Computed values

Task: estimate the DFT-r2SCAN result for Sr2CuAl7 (space group P-4m2).
Answer: cell volume V 213.4 Å³ and number of atoms in the cell 10

Task: estimate the vdW-DF2 result for Cd₅S₂Se₃ (space group R3m, no. 160).
Answer: volume of the conventional unit cell (hexagonal axes) 915.5 Å³ and number of atoms in the cell 30

Task: estimate the DFT-PBEsol result for rock-salt tantalum carbide.
Answer: volume of the conventional unit cell 87.73 Å³ and number of atoms in the cell 8

Q: What does r2SCAN+rVV10 give for C₁₀H₁₆BrN₂O₂S₄Sb (space group P-1, no. 2)?
A: The unit cell volume is 835.2 Å³, the number of formula units Z is 2 and the volume per atom is 11.60 Å³.

Task: estimate the DFT-r2SCAN result for PbGe (space group I-4m2).
Answer: cell volume V (4 atoms) 102.5 Å³

Q: What does GFN1-xTB (tight binding) give for SnSi₃ (space group P3m1, no. 156)?
A: The volume of the conventional unit cell (8 atoms) is 194.9 Å³ and the volume per atom is 24.36 Å³.

Q: What does DFT-r2SCAN give for Zn₂CuTi₆ (space group I4/mmm, no. 139)?
A: The unit cell volume is 284.0 Å³ and the number of formula units Z is 2.

Task: estimate the LAK result for MgSe (space group I-43m).
Answer: cell volume 529.2 Å³ and number of formula units Z 8

Q: What does r2SCAN+rVV10 give for MoSnSe₄ (space group P-6m2, no. 187)?
A: The conventional cell volume is 138.9 Å³ and the number of atoms in the cell is 6.

Q: What does DFT-r2SCAN give for AlGaIr₂Ni₂Ti₂ (space group P-4m2, no. 115)?
A: The unit cell volume is 107.6 Å³ and the number of formula units Z is 1.

Q: What does DFT-PBEsol give for SnHfLi₄Na₄O₈ (space group P-1, no. 2)?
A: The unit cell volume (18 atoms) is 214.1 Å³.

Q: What does DFT-r2SCAN give for ScYSi₂O₇ (space group C2, no. 5)?
A: The unit cell volume is 267.3 Å³ and the number of atoms in the cell is 22.

Task: estimate the DFT-r2SCAN result for As₂TeSe₂ (space group P2₁/c, no. 14).
Answer: conventional cell volume (20 atoms) 593.0 Å³

Task: estimate the DFT-r2SCAN result for GaIrHfSc (space group P4mm, no. 99).
Answer: unit-cell volume 71.12 Å³ and number of formula units Z 1

Task: estimate the r2SCAN+U result for V₄Sr₄O₁₁ (space group Pm, no. 6).
Answer: unit-cell volume 236.4 Å³, number of formula units Z 1 and volume per atom 12.44 Å³

Task: estimate the PET-OMat-S (machine-learned potential) result for Al₂Ag₃Au₃ (space group P-62m, no. 189).
Answer: unit-cell volume 138.6 Å³, number of formula units Z 1 and volume per atom 17.33 Å³